DFT results

Crystal; Symmetry; Functional; Unit cell volume [Å³]; Number of formula units Z
RbSc2TlSe4; P-6m2; HSE06; 214.9; 1